DFT results

With r2SCAN+rVV10, we obtain for a film of SiO2(110) (I-42d) on cubic Sc2O3(100), lattice match 3 a shortest interfacial contact distance of 1.63 angstrom. With r2SCAN, we obtain for monoclinic wolframite-type copper tungstate (at 300 kelvin) a κL,a of 7.0 W/mK, a κ_lat (b axis) of 6.8 W/mK and a κ_lat (c axis) of 7.5 W/mK. With r2SCAN, we obtain for Ta3Nb13 (Amm2) a ρλ product along the least favorable axis of 4.76 ×10⁻¹⁶ Ω m². Calculations on ScHf2Ni2 (P4/mbm) with r2SCAN yield a L* (CIELAB colour) of 79, an a* (CIELAB colour) of 0.00, a CIELAB b* (+ yellow, − blue) of 8 and a colour coordinate C* (CIELAB) of 8.